DFT results

Ni3Cu2Ga (space group Cmmm), (100) surface, 7.3 Å film
functional: HSE
remark: doubtful: it includes the strain energy of another functional's geometry
surface energy: 1.78 J/m²

strontium neptunium fluoride SrNpF6 (space group #225)
functional: r²SCAN+U
other spins edge below the valence band top: 2.80 eV
other spins edge above the conduction band bottom: 0.24 eV

potassium gadolinium oxide KGdO2 (space group #166), temperature: 300
functional: Boltzmann equation in PET-OMat, on a structure that the potential relaxed and DFT didn't
mean lattice thermal conductivity at 300 K by the Boltzmann equation in a learned potential: 5.92 W/(m K)
lattice thermal conductivity in its best direction at 300 K by the Boltzmann equation in a learned potential: 7.58 W/(m K)
lattice thermal conductivity in its worst direction at 300 K by the Boltzmann equation in a learned potential: 2.60 W/(m K)
ratio of the best direction's lattice thermal conductivity to the worst's at 300 K by the Boltzmann equation in a learned potential: 2.91
mean lattice thermal conductivity with one isotope of each element at 300 K by the Boltzmann equation in a learned potential: 5.98 W/(m K)
mean width of the phonons, as a share of their frequency, at 300 K by the Boltzmann equation in a learned potential: 2.89 %

CoAsTe (space group #14)
functional: r²SCAN
field gradient Vzz (Co): 1.34 ×10²¹ V/m²
field gradient's asymmetry (Co): 0.98
quadrupole coupling size (Co): 13.6 MHz
highest NQR line (Co): 2.61 MHz
field gradient Vzz (As): 21.2 ×10²¹ V/m²
field gradient's asymmetry (As): 0.05

Si2SeS3 (space group #8), (40-1)-oriented surface, terminated by S over Se, from the bulk band edges
functional: r²SCAN+rVV10
surface electron affinity: 3.43 eV

chromium manganese iron germanide CrMnFeGe (space group #44)
functional: r²SCAN
volume: 13.3 Å³ per atom

Ag3(SeO4)F (space group P-43m)
functional: r²SCAN+SOC
valence spin splitting: 0.00 meV
conduction spin splitting: 0.00 meV

tetragonal SrHfO3 (space group I4/mcm), holes
functional: HSE06+SOC
Seebeck coefficient at 600 K (doping 1e+18 per cm³): 823 μV/K
Seebeck coefficient at 600 K (doping 1e+19 per cm³): 625 μV/K
Seebeck coefficient at 600 K (doping 1e+20 per cm³): 427 μV/K
Seebeck coefficient at 600 K (doping 1e+21 per cm³): 232 μV/K

tetragonal inverse spinel magnesium orthostannate, (100)-oriented surface, terminated by Mg (out of Mg2O2) over 2 O, from the bulk band edges
functional: r²SCAN
surface ionization energy: 6.20 eV

Hg5SSe4 (space group #82)
functional: GGA-PBEsol
lowest optical phonon at the zone centre (negative if imaginary): 23.32 cm⁻¹
mean lattice thermal conductivity at 300 K: 0.975 W/(m K)
lattice thermal conductivity across the c axis at 300 K: 0.977 W/(m K)
lattice thermal conductivity along the c axis at 300 K: 0.970 W/(m K)
mean lattice thermal conductivity at 300 K with a single isotope of each element: 0.976 W/(m K)

thallium nickel chromium sulfide TlNiCrS3 (space group #11)
functional: r²SCAN
computed band gap: 0.00 eV

MnPtTeO6 (space group #163), calculated at 300 K
functional: r²SCAN+U
median speed (heat carriers along the best direction): 2.4 km/s
median lifetime (heat carriers along the best direction): 17 ps

intermetallic TiZn7 (space group #166)
functional: r²SCAN
states at the Fermi level per eV per atom of its element (Ti 3d): 1.74
states at the Fermi level per eV per atom of its element (Zn 3d): 0.009

yttrium copper silicide YCu6Si2 (space group #123)
functional: r²SCAN
states at the Fermi level per eV per atom of its element (Y 4d): 0.67
states at the Fermi level per eV per atom of its element (Cu 3d): 0.11
states at the Fermi level per eV per atom of its element (Si 3p): 0.26

strontium calcium zinc nitride SrCaZnN2 (space group #107)
functional: r²SCAN
electron density of states mass: 1.3 m_e
effective density of conduction states at 300 K: 3.7e+19 per cm³
distance to the next conduction band: 1.39 eV
hole mass: 1.1 m_e
hole density of states mass: 3.0 m_e
effective density of valence states at 300 K: 1.3e+20 per cm³

erbium copper oxide Er2Cu2O5 (space group #33)
functional: r²SCAN and HSE06
static permittivity: 12.1

Sr3LaMn2W2O12 (space group #1), calculated at 300 K
functional: r²SCAN+U
lattice thermal conductivity (a): 2.7 W/(m K)
lattice thermal conductivity (b): 2.3 W/(m K)
lattice thermal conductivity (c): 2.9 W/(m K)

barium germanide Ba2Ge (space group #62), hole-type charge carriers
functional: r²SCAN+SOC
remark: The undoped crystal's own electrons and holes change the coefficient by 10 μV/K or more up to 10¹⁸ per cm³ at 300 K, up to 10¹⁹ at 600 K and up to 10²⁰ at 900 K, and the second set's often at heavier doping and lower temperature too. Those values, of which some even have their sign reversed, hang on the gap, and on giving electrons and holes the same relaxation time. r2SCAN usually makes a gap too narrow. HSE06 gives these bands a gap of 0.33 eV
highest power factor over relaxation time (with a coefficient of at least 100 microvolt per K, 300 K): 4.0 ×10¹⁰ W/(m K² s)

PtIn6Ge2O9 (space group Fm-3m)
functional: r²SCAN
highest mode slope: 5.8 cm-1/GPa
highest mode Gruneisen parameter: 1.06
least Gruneisen parameter of modes from 50 cm-1: 0.6
bulk modulus: 140 GPa

GaSBr (space group C2/m), on the lattice of AlSBr
functional: r²SCAN+D3(BJ)
lowest optical phonon at the zone centre (negative if imaginary): 42.83 cm⁻¹

calcium scandate (space group #227), point defect Cl_O, under the most favorable growth conditions for the defect
functional: r²SCAN with HSE06 band edges
remark: further charges may be stable
formation energy with Fermi level at valence band top (charge +1): -3.30 eV

Mg2SeS (space group #115), calculated at 300 K
functional: r²SCAN
lattice thermal conductivity: 20 W/(m K)
isotopically pure lattice thermal conductivity: 22 W/(m K)
lattice thermal conductivity in 100 nm grains: 10 W/(m K)
lattice thermal diffusivity: 13 mm²/s
isochoric heat capacity: 1.52 MJ/(m³ K)
heat capacity weighted anharmonic linewidth percent of frequency: 0.71

titanium niobium oxide (space group #8), hole-type charge carriers
functional: HSE06+SOC
remark: The holes are so heavy that they may hop rather than move in bands, which the calculation assumes
Seebeck coefficient at 600 K (doping 1e+18 per cm³): 742 μV/K
Seebeck coefficient at 600 K (doping 1e+19 per cm³): 543 μV/K
Seebeck coefficient at 600 K (doping 1e+20 per cm³): 344 μV/K
Seebeck coefficient at 600 K (doping 1e+21 per cm³): 135 μV/K

Ca2Ni2Au (space group Immm)
functional: r²SCAN
states at the Fermi level per eV per atom of its element (Ca 3d): 0.19
states at the Fermi level per eV per atom of its element (Ni 3d): 0.55
states at the Fermi level per eV per atom of its element (Au 5d): 0.12

BaLaCuTeSe2 (space group #63)
functional: r²SCAN+rVV10
computed least direct gap: 1.35 eV
computed band gap with spin-orbit coupling: 1.16 eV

intermetallic CdBi2 (space group #139)
functional: r²SCAN+rVV10
remark: elastically unstable
elastic constant (C11): 11.3 GPa
elastic constant (C12): -17.4 GPa
elastic constant (C13): 4.8 GPa
elastic constant (C33): 76.8 GPa
elastic constant (C44): -5.8 GPa
elastic constant (C66): 39.5 GPa

C10H12N2O (space group #2)
functional: r²SCAN+rVV10
electrons per atom (filled shells, C 2p): 2.9
band centre from the valence band top (filled shells, C 2p): -4.88 eV
electrons per atom (filled shells, H 1s): 0.7
band centre from the valence band top (filled shells, H 1s): -5.73 eV
electrons per atom (filled shells, O 2p): 4.7
band centre from the valence band top (filled shells, O 2p): -3.33 eV

GeSbS (space group #52), hole-type charge carriers
functional: r²SCAN+SOC
Seebeck coefficient at 600 K (doping 1e+18 per cm³): 740 μV/K
Seebeck coefficient at 600 K (doping 1e+19 per cm³): 542 μV/K
Seebeck coefficient at 600 K (doping 1e+20 per cm³): 346 μV/K
Seebeck coefficient at 600 K (doping 1e+21 per cm³): 159 μV/K

Mn7(PO4)6 (space group #2)
functional: r²SCAN+U
energy of formation: -2.37 eV per atom

scandium hafnium nitride Sc2HfN3 (space group #139)
functional: GGA-PBEsol
lowest optical phonon at the zone centre (negative if imaginary): 179.5 cm⁻¹

Cd3(CO3)(SeO3)(OH)2 (space group #62)
functional: r²SCAN
computed band gap: 3.67 eV

C8H16B2CaN4 (space group Ccce)
functional: r²SCAN+SOC
valence spin splitting: 0.00 meV
valence spin splitting coefficient α: 0.00 eV Å
conduction spin splitting: 0.00 meV
conduction spin splitting coefficient α: 0.00 eV Å